When tetragonal Ba₃GaO₅ (I4/mcm) is calculated with r2SCAN meta-GGA, the d(log moment)/d(log volume) is 0.28 and the bulk modulus (K) is 75.7 GPa. When orthorhombic Hf₂MnCo₆ (Fmmm) is calculated with r2SCAN meta-GGA, the d(log moment)/d(log volume) is 0.92 and the bulk modulus (K) is 169 GPa. We ran r2SCAN meta-GGA on rhombohedral La₃NiRh₈ (R3̄m) and found that its d(log moment)/d(log volume) is 11.9. When ZnMn2Se4 (Fd-3m) is calculated with r2SCAN meta-GGA, the d(log moment)/d(log volume) is 0.49 and the bulk modulus (K) is 68.6 GPa. We ran r2SCAN meta-GGA on rhombohedral GaCr₃VSe₈ (R3m) and found that its d(log moment)/d(log volume) is 0.42 and its bulk modulus (K) is 57.9 GPa. We ran r2SCAN meta-GGA on tetragonal Sc₅Al₃ (P4/mmm) and found that its d(log moment)/d(log volume) is 3.92 and its bulk modulus (K) is 72.7 GPa. When orthorhombic ordered Ti₃In₀.₂₅Ga₀.₇₅ (Pmmm) is calculated with r2SCAN meta-GGA, the d(log moment)/d(log volume) is 3.16 and the bulk modulus (K) is 113 GPa. We ran r2SCAN meta-GGA on trigonal HfTa₃Mn₈ (P3m1) and found that its d(log moment)/d(log volume) is 2.38 and its bulk modulus (K) is 97.0 GPa. When cubic CuNi₂O₄ (Fd3̄m) is calculated with r2SCAN+U, the d(log moment)/d(log volume) is 1.23 and the bulk modulus (K) is 189 GPa. We ran r2SCAN meta-GGA on tetragonal Ca₂YCu (P4mm) and found that its d(log moment)/d(log volume) is 0.40 and its bulk modulus (K) is 31.2 GPa. We ran r2SCAN meta-GGA on cubic MoMn₄Al (F4̄3m) and found that its d(log moment)/d(log volume) is 2.33 and its bulk modulus (K) is 91.7 GPa. We ran r2SCAN meta-GGA on Cr4N (I41md) and found that its d(log moment)/d(log volume) is 1.40 and its bulk modulus (K) is 117 GPa. When orthorhombic Y₃RuN (Cmcm) is calculated with r2SCAN meta-GGA, the d(log moment)/d(log volume) is 1.25 and the bulk modulus (K) is 102 GPa. When Fe3Co (R-3m) is calculated with r2SCAN meta-GGA, the d(log moment)/d(log volume) is 0.49 and the bulk modulus (K) is 190 GPa. We ran r2SCAN meta-GGA on tetragonal NiPt₃Cu₂ (P4/mmm) and found that its d(log moment)/d(log volume) is 0.42 and its bulk modulus (K) is 219 GPa. We ran r2SCAN meta-GGA on tetragonal ZrCo₂GaAl₄ (I4/mmm) and found that its d(log moment)/d(log volume) is 5.91 and its bulk modulus (K) is 133 GPa.